Calculated properties

At the r2SCAN+rVV10 level, Pd4Cu2AgH3 in No. 107 shows a cell volume of 212.2 Å³ and a number of formula units Z of 2. According to r²SCAN, LaCo2 in No. 160 has a cell volume (hexagonal axes, 18 atoms) of 301.5 Å³.